HSE06 predicts that GeHfO$_{4}$ (I4$_{1}$/a) (under uniaxial strain of +2.4% in the [100] direction, other dimensions fixed) has a calculated minimum direct band gap of 6.033 eV.

r2SCAN predicts that B$_{7}$WY$_{3}$ (Cmcm) has a 11 component of the elastic stiffness tensor in Voigt notation of 353 GPa, a 12 component of the elastic stiffness tensor in Voigt notation of 90.2 GPa, a 13 component of the elastic stiffness tensor in Voigt notation of 82.6 GPa, a 22 component of the elastic stiffness tensor in Voigt notation of 326 GPa, a 23 component of the elastic stiffness tensor in Voigt notation of 91.3 GPa and a 33 component of the elastic stiffness tensor in Voigt notation of 395 GPa.

r2SCAN predicts that RhZn2In (I-4m2) has a rigidity modulus of 52.5 GPa, a Young's modulus of elasticity of 139 GPa, a Poisson ratio (ν) of 0.33, a mass density of 9.45 g/cm^3, an incompressibility K of 134 GPa and a universal anisotropy index A^U of 1.9.

r2SCAN predicts that F$_{6}$K$_{2}$NaNp (P2$_{1}$/c) has a Np-projected spin moment magnitude from a calculation with spin-orbit coupling of 3.30 Bohr magnetons and a net spin magnetic moment including spin–orbit interaction of 3.88 μB per formula unit.